crystal & space group & functional & Zn quadrupolar coupling magnitude [MHz] & highest Zn NQR frequency [MHz] \\
\hline
Ti2Co2IrPtZn2 & P-4m2 & r²SCAN & 2.04 & 0.549 \\